Sc2Pd2Bi [P4/mbm, tetragonal]
functional: r²SCAN
product of resistivity and electron mean free path along the least favourable axis: 24.3 ×10⁻¹⁶ Ω m²

ErZnGa [P6_3mc, hexagonal]
functional: r²SCAN
product of resistivity and electron mean free path along the least favourable axis: 110 ×10⁻¹⁶ Ω m²